Computed values

Within the study of adsorption in HSE06 (starting from r²SCAN's structures), the (1 $\bar{1}$ 0) surface of triclinic BaSrPrNbO$_{6}$ [P$\bar{1}$, #2] (slab: large) is found to have an adsorption energy of CO by HSE06 of -0.24 eV.